Calculated properties

NaAc2OsO6 (space group #14)
functional: r2SCAN shifted to the HSE06 gap
calculated onset above band gap: 0.25 eV
onset of direct absorption at 10 per μm: 2.91 eV
direct absorption at 589 nm: 0.00 per μm
efficiency of an ideal solar cell 0.5 μm thick by direct absorption: 6.0 %

hexagonal ZnIn2S4 (space group #164)
functional: r2SCAN+rVV10 shifted to the HSE06 gap
calculated onset above band gap: 0.22 eV
onset of direct absorption at 10 per μm: 3.18 eV
direct absorption at 589 nm: 1.3 per μm
efficiency of an ideal solar cell 0.5 μm thick by direct absorption: 21.4 %

α-NaFeO2-type SrHfN2
functional: r2SCAN shifted to the HSE06 gap
calculated onset above band gap: 0.67 eV
onset of direct absorption at 10 per μm: 2.06 eV
direct absorption at 589 nm: 12 per μm
efficiency of an ideal solar cell 0.5 μm thick by direct absorption: 14.4 %

CrSb2S4Br (space group #12)
functional: r2SCAN+rVV10 shifted to the HSE06 gap
calculated onset above band gap: 0.37 eV
onset of direct absorption at 10 per μm: 2.36 eV
direct absorption at 589 nm: 3.4 per μm
efficiency of an ideal solar cell 0.5 μm thick by direct absorption: 20.9 %

BaAsSe2 (space group #5)
functional: r2SCAN+rVV10 shifted to the HSE06 gap
calculated onset above band gap: 0.07 eV
onset of direct absorption at 10 per μm: 2.42 eV
efficiency of an ideal solar cell 0.5 μm thick by direct absorption: 21.6 %

Ag2Zn2F7 (space group #2)
functional: r2SCAN shifted to the HSE06 gap
calculated onset above band gap: 0.07 eV
onset of direct absorption at 10 per μm: 0.94 eV
direct absorption at 589 nm: 2.7 per μm
efficiency of an ideal solar cell 0.5 μm thick by direct absorption: 22.5 %

Y2Ag5F12 (space group #12)
functional: r2SCAN shifted to the HSE06 gap
calculated onset above band gap: 0.01 eV
onset of direct absorption at 10 per μm: 1.97 eV
direct absorption at 589 nm: 6.9 per μm
efficiency of an ideal solar cell 0.5 μm thick by direct absorption: 21.1 %

V2O3F (space group #38)
functional: r2SCAN+U shifted to the HSE06 gap
calculated onset above band gap: 0.08 eV
onset of direct absorption at 10 per μm: 2.27 eV
direct absorption at 589 nm: 0.00 per μm
efficiency of an ideal solar cell 0.5 μm thick by direct absorption: 17.8 %